Fr$_4$ClBr$_3$ (space group Pm-3m, #221) by vdW-DF2 -> conventional cell volume 418.7 Å³, number of formula units Z 1
ScNi$_2$Al$_2$Si (space group P6/mmm, #191) by r²SCAN -> conventional cell volume 253.3 Å³, number of formula units Z 3
SrGa2H2 (space group P-3m1) by SevenNet-0 (machine-learned potential) -> conventional cell volume 81.04 Å³, number of atoms in the cell 5
SnPb$_5$Si$_4$Ge$_2$ (space group Cm, #8) by HSE06 -> conventional cell volume (24 atoms) 709.0 Å³